Calculations on cubic Li2IrSb [F-43m] with WC yield a B_0 of 104 GPa.
With r2SCAN, we obtain for Na2CdOsO6 [P21/c] a per-atom electron population of the occupied Cd(4d) states of 9.9, an occupied Cd 4d band center relative to the valence band maximum of -6.28 eV, a per-atom electron population of the occupied Os(5d) states of 4.6, an occupied Os 5d band center relative to the valence band maximum of -5.55 eV, a per-atom electron population of the occupied O(2p) states of 4.9 and an occupied O 2p band center relative to the valence band maximum of -2.16 eV.
Calculations on a Ge antisite on the Se site (Ge(Se)) in tetragonal Ag2BeGeSe4 [I-4] (in the growth environment that most promotes this defect) with r²SCAN with HSE06 band edges yield a formation energy with the Fermi level at midgap of 1.96 eV.
With the study of a defect (r²SCAN, against HSE06's band edges), we obtain for an interstitial Zn atom (Zn(i)) in vysotskite (palladium monosulfide) [P4_2/m] a ΔH_f of the defect at E_F = E_VBM + E_g/2 in its most favorable growth limit of 0.66 eV and an interstitial formation energy at mid-gap (elemental reference) of -0.50 eV.
Calculations on rhombohedral Sc3InAlN5 [R3m] with r2SCAN yield an a of 3.162 Å, a c lattice constant of 38.36 Å, a calculated density of 5.199 g cm⁻³, a mean NN distance of 2.210 Å, a shortest center-to-vertex distance in the In coordination polyhedron of 2.292 Å and a first-shell In bond distance (max.) of 2.293 Å.
Calculations on tetragonal Mg8AgIn2 [P4/mmm] with r2SCAN yield a L* (CIELAB colour) of 93, a CIELAB a* of 0.00, a b* (CIELAB color) of -1 and a C*_ab of 1.
Calculations on W in dilute solid solution in chromium aluminium carbide MAX phase with r2SCAN (remark: it replaces Cr) yield a dissolution energy at saturation of 0.55 eV and a volume change of the host lattice of 5.1 Å³ per solute atom.
With SG4, we obtain for hexagonal ordered Mg0.5Cd0.5Te [P-6m2] (SL with (m, n) = (2, 2)) a density of states within about 0.4 eV of the Fermi energy of 0.175 states/eV per atom.
With r2SCAN, we obtain for hexagonal V4NiAuC2 [P-6m2] an average interband ε₂ between 800 and 2500 nm of 44.
With r²SCAN+rVV10 with HSE06 band edges, we obtain for Li on Hg's site in Mg2HgCdSe4 [I-42m] (remark: further charges may be stable) a (0/-) defect level above the top of the valence band of 0.38 eV and a (0/-) defect level below the bottom of the conduction band of 1.60 eV.
With r²SCAN+rVV10, we obtain for rhombohedral Sr2LaPaS6 [R3] a hull distance of 65 meV atom⁻¹, a cohesive energy E_c of 5.56 eV atom⁻¹, a calculated density of 4.30 g cm⁻³ and an energy of formation including the spin-orbit interaction of -2.224 eV atom⁻¹.
With r2SCAN, we obtain for tetragonal Mo4Si [P-4m2] a formation energy from the elements of -0.23 eV atom⁻¹.
Calculations on tetragonal La3Mg4 [I4/mmm] with r2SCAN yield a modulus of elasticity in shear of 20.4 GPa, a Young's modulus of 50.2 GPa, a Poisson ratio of 0.23, a calculated density of 4.15 g cm⁻³, a bulk modulus of 31.3 GPa and a universal elastic anisotropy index of 1.1.
Calculations on Pt on a lattice site (Pt(Si)) in c-elemental silicon with HSE06 (remark: another spin is within 0.1 eV) yield a total magnetization for charge state q = 0 of 0 μB and a total magnetization for charge state q = -1 of 3 μB.
With r²SCAN+U, we obtain for tetragonal BiU3O4 [P4/mmm] an electric field gradient V_zz at Bi of 42.7 ×10²¹ V/m², an electric field gradient asymmetry η at the bismuth nucleus of 0.80, a modulus of the bismuth nuclear quadrupole coupling e²Qq/h of 436 MHz, a highest nuclear quadrupole resonance frequency of bismuth of 68.7 MHz, an electric field gradient V_zz at O of 0.92 ×10²¹ V/m² and an electric field gradient asymmetry η at the oxygen nucleus of 0.45.
With r2SCAN, we obtain for NaHg2O2I [P6222] (at 300 K) a frequency at 50% cumulative lattice thermal conductivity of 35 1/cm and a frequency at 90% cumulative lattice thermal conductivity of 103 1/cm.